Simulation summary

At the r²SCAN level, Sr2Pd2Pt (space group No. 15) shows a ρλ product along the least favorable axis of 56.9 ×10⁻¹⁶ Ω m².
At the r2SCAN+rVV10 shifted to the HSE06 gap level, antimony trisulfide (Sb2S3) (space group No. 12) shows a calculated onset energy in excess of the band gap Eg of 0.14 eV, a direct absorption edge (α = 10 μm⁻¹) of 2.43 eV, an α at 589 nm (direct transitions only) of 3.8 per μm and a maximum theoretical PV efficiency for a 0.5-micrometer-thick absorber (direct absorption only) of 25.9 %.
At the r²SCAN level, Zr2WB4N (space group No. 166) shows a modulus of elasticity in shear of 198 GPa and a Young modulus of 482 GPa.
According to HSE, LiMgPS4 (space group No. 82) has a calculated min. direct gap of 4.08 eV and a calculated band gap in the presence of spin-orbit coupling of 3.86 eV.